Computed values

formula; symmetry; method; result
rhombohedral LaNiSi2; R-3m; MS1; unit cell volume (hexagonal axes, 12 atoms) 217.1 Å³
rhombohedral BaLaNO; R3m; r2SCAN; "unit cell volume (hexagonal axes) 239.4 Å³; number of formula units Z 3"
hexagonal MoSi2N4; P63/mmc; r2SCAN+rVV10; unit cell volume (Z = 2) 142.5 Å³
T′-phase La2CuO4; -; MACE-MPA-0 (machine-learned potential); "unit cell volume 205.4 Å³; number of formula units Z 2"
rhombohedral PbSnS2; R-3m; PBEsol; "unit cell volume (hexagonal axes) 592.4 Å³; number of formula units Z 6"
monoclinic TaGaSeCl4; C2; r2SCAN+rVV10; "unit cell volume 366.5 Å³; number of formula units Z 2"
L12 Ni3Mn; Pm-3m; PET-OMat-S (machine-learned potential); "unit cell volume 44.99 Å³; number of formula units Z 1"
tetragonal NaGaSe2; I4/mcm; r2SCAN+rVV10; unit cell volume (Z = 4) 361.6 Å³
NbWCo6; P-6m2; PBE; "unit cell volume (8 atoms) 94.33 Å³; volume per atom 11.79 Å³"
monoclinic In3Al3S2Te4; Cm; rev-vdW-DF2; "unit cell volume 745.1 Å³; number of formula units Z 2; volume per atom 31.04 Å³"
orthorhombic RuNi5; Pmmn; PBEsol; unit cell volume (12 atoms) 131.0 Å³
TaNbN2; Pmc21; r2SCAN; "unit cell volume 103.0 Å³; number of formula units Z 2"